Simulation summary

| formula | symmetry | case | functional | remark | result |
|---|---|---|---|---|---|
| ZrSiO4 | I41/amd | F on O's site next to N on O's site | HSE06 | the host may rearrange around F_O–N_O(-2) | net spin moment at charge -2 0 Bohr magnetons |
| wurtzite aluminum nitride | P6_3mc | Ga_Al–Li_Al complex | HSE06 | another spin is within 0.1 eV | net spin moment at charge +1 3 Bohr magnetons |